La2Ru3PtGe4 [P-4m2]
functional: r2SCAN meta-GGA
real part ε_1 of the complex permittivity for 633 nm light: 6.3
imaginary dielectric function ε_2(633 nm): 16